First-principles data

anti-PbCl2-type Rb2S; r²SCAN+rVV10; unit-cell volume: 409.0 Å³; number of atoms in the cell: 12
MgCuLiSiSe4 in I-4; r²SCAN+rVV10; unit-cell volume: 356.3 Å³; number of formula units Z: 2
AgIn2Y3 in P-3m1; LDA; unit-cell volume: 143.5 Å³; number of formula units Z: 1
CaMoO4 in I41/amd; PET-OMat-S (machine-learned potential); unit-cell volume: 368.4 Å³; number of atoms in the cell: 24; volume per atom: 15.35 Å³
Sn3Co8Mn3BaAs2 in P4/mmm; r²SCAN; unit-cell volume: 261.3 Å³; number of atoms in the cell: 17
Al3GaN4 in C2/m; PBEsol; unit-cell volume: 323.5 Å³; number of formula units Z: 4; volume per atom: 10.11 Å³
AlIn2Sb3 in P3m1; PBEsol; unit-cell volume: 196.6 Å³; number of formula units Z: 1
FeLa2NaO6 in P2_1/c; r²SCAN+rVV10; unit-cell volume (Z = 2): 245.0 Å³
GaV2C in R-3m; HSE06; unit-cell volume (hexagonal axes, 12 atoms): 140.8 Å³; volume per atom: 11.74 Å³
MnRe2O8 in P-3m1; r²SCAN+U; unit-cell volume: 187.6 Å³; number of atoms in the cell: 11
perovskite CdCsF3; SCAN; unit-cell volume (Z = 1): 89.50 Å³
Cd3Mg2Se5 in Cmc2_1; r²SCAN+rVV10; unit-cell volume: 1097 Å³; number of formula units Z: 4
rock-salt PbSe; GFN1-xTB (tight binding); unit-cell volume: 207.8 Å³; number of formula units Z: 4; volume per atom: 25.98 Å³
Ga5In3As8 in Cm; PBE; unit-cell volume: 827.9 Å³; number of formula units Z: 2; volume per atom: 25.87 Å³
CuB11S12O54 in P1; r²SCAN+rVV10; unit-cell volume (78 atoms): 836.9 Å³; volume per atom: 10.73 Å³
CrCaCs2Br6 in C2/m; r²SCAN+U+rVV10; unit-cell volume: 681.6 Å³; number of atoms in the cell: 20
B2 PdCu in Pm-3m; MACE-MPA-0 (machine-learned potential); unit-cell volume (2 atoms): 27.62 Å³
Al4Ni2CoFeIr4Zr4 in I-42m; PBEsol; unit-cell volume: 473.4 Å³; number of atoms in the cell: 32
beta-TiAl2O5; SevenNet-l3i5 (machine-learned potential); unit-cell volume (Z = 4): 335.1 Å³; volume per atom: 10.47 Å³
ScBaO3 in Pm-3m; vdW-DF-cx; unit-cell volume (5 atoms): 72.14 Å³; volume per atom: 14.43 Å³
ThTe2Se in Cmcm; HSEsol; unit-cell volume (16 atoms): 452.2 Å³
Mo; r²SCAN; unit-cell volume: 31.38 Å³; number of atoms in the cell: 2
Zn2Be3O5 in R3m; r²SCAN; unit-cell volume (hexagonal axes, 30 atoms): 261.3 Å³; volume per atom: 8.710 Å³
Ni2NbSi3 in P-4m2; r²SCAN; unit-cell volume: 85.00 Å³; number of formula units Z: 1; volume per atom: 14.17 Å³